Simulation summary

formula  space group  case  method  incompressibility [GPa]
VMnOs4Ge2  P4/mmm  -  DFT-r2SCAN  280
ordered Mg$_{0.75}$Zn$_{0.25}$S  P-43m, #215  -  PET-OMAD-S (machine-learned potential)  60
γ-MoNi$_3$  -  -  DFT-r2SCAN  256
ordered Mg$_{0.75}$Zn$_{0.25}$Se  Cm, #8  -  PET-OMAD-S (machine-learned potential)  49
InBPSb  R3m, #160  ε$_{biax}$ = +3% in the (0001) plane  DFT-PBEsol  62
TiCuAl  P3m1, #156  -  EAM (force field)  89
shandite-type Co$_3$InSnS$_2$  -  -  DFT-r2SCAN  113
MgGeN$_2$ (magnesium germanium nitride)  P3m1, #156  -  PET-OMAD-S (machine-learned potential)  136